DFT-r2SCAN predicts that Li2S3Sn (C2/c, #15) has a relative mass loss Δm/m0 for the first S removal step of 7.0 %.